DFT results

[DFT-r2SCAN] Y3Ni6Ga2 (Im-3m): C11 = 168 GPa, C12 = 83.4 GPa, C44 = 70.1 GPa
[r2SCAN+rVV10] Hf0.54Si0.27Zr0.19O2 glass (remark: a learned potential made the glass): harmonic specific heat at 100 K = 0.141 J/(g K), harmonic specific heat at 150 K = 0.213 J/(g K), harmonic specific heat at 200 K = 0.270 J/(g K), harmonic specific heat at 250 K = 0.314 J/(g K), harmonic specific heat at 300 K = 0.348 J/(g K), harmonic specific heat at 400 K = 0.393 J/(g K)